First-principles data

r2SCAN gives Ag2Au5Al in Pbam a plasma frequency of 6.54 eV, a rms Fermi velocity of 10.2 ×10⁵ m/s, a resistivity times mean free path of 12.3 ×10⁻¹⁶ Ω m², a lowest plasma frequency of 5.99 eV, a highest plasma frequency of 7.18 eV and a resistivity times mean free path along best axis of 10.7 ×10⁻¹⁶ Ω m². r2SCAN+rVV10 gives Cs2GeH4 in P21/m a calculated band gap of 2.29 eV. r2SCAN gives Co4GaS8 in No. 216 an interband ε2 (0.5 eV) of 14, an interband ε2 (0.75 eV) of 4.3, an interband ε2 (1 eV) of 4.6, an interband ε2 (1.25 eV) of 5.4, an interband ε2 (1.5 eV) of 11 and an interband ε2 (2 eV) of 13. r2SCAN+rVV10 predicts that Cs5HI4 in No. 79 has an energy above hull of 63 meV/atom, a cohesive energy of 2.64 eV/atom, a density of 3.75 g/cm³ and a formation energy with spin-orbit coupling of -1.429 eV/atom. r2SCAN+U gives Na2Mn2O3 in P43212 a mean Bader basin volume (Na) of 8.6 Å³, a mean Bader basin volume (Mn) of 13.0 Å³ and a mean Bader basin volume (O) of 17.0 Å³. r2SCAN+rVV10 predicts that RbPdI2Br6 in P1 has a nearest neighbours (Pd–Br) of 2.45 Å, a nearest neighbours (I–Br) of 2.69 Å and a nearest neighbours (Rb–Br) of 3.42 Å. r2SCAN gives PtCu2Al in F-43m a formation energy of -0.49 eV per atom. r2SCAN gives Cu3Ge4Na2O12 in No. 2 (at 600 K) a median speed (heat carriers along the best direction) of 1.8 km/s and a median lifetime (heat carriers along the best direction) of 1.5 ps. r2SCAN gives Sc2ZrFe in Cmcm an elastic constant (C44) of 27.5 GPa, an elastic constant (C55) of 33.9 GPa and an elastic constant (C66) of 48.7 GPa. r2SCAN gives LuBiO3 in C2/c an electron density of states mass of 0.65 m_e, an effective density of conduction states at 300 K of 1.3e+19 per cm³, a distance to the next conduction band of 0.57 eV, a hole mass of 5.1 m_e, a hole density of states mass of 14 m_e and an effective density of valence states at 300 K of 1.4e+21 per cm³. r2SCAN gives LaPd2Al2 in P4/nmm a phonon-limited resistivity at 300 K of 54.0 μΩ cm. HSE06 predicts that N2TiZn in No. 122 has a calculated least direct gap of 3.69 eV and a calculated band gap with spin-orbit coupling of 2.73 eV. a dielectric-dependent hybrid + spin-orbit coupling predicts that BaSn0.25Ti0.75O3/SrZr0.5Sn0.5O3 on BaSn0.25Ti0.75O3(001) has a hole barrier from the first layer into the second of 0.675 eV, a calculated first layer's gap of 3.471 eV and a calculated second layer's gap of 6.847 eV. r2SCAN gives Cr2Cu5Ga3 in Pmm2 a largest atomic moment of 3.22 μB, a magnetisation of 0.00 T, a size of the spin polarisation at Fermi level of 0.00 % and a lead of parallel spins over the best other order of -239 meV per magnetic atom. r2SCAN predicts that the Al5As2Ga5Sb8(102) surface in No. 3 has a surface energy of 0.64 J/m². PET-OMAD-S (machine-learned potential) gives MoSi2-type PdTi2 in No. 139 a bulk modulus of 137 GPa.